First-principles data

GaN(10-10)/La interface by r²SCAN with HSE06 band edges (remark: this method failed its lab check) -> barrier height ΦBn 0.68 eV, barrier height ΦBp 2.47 eV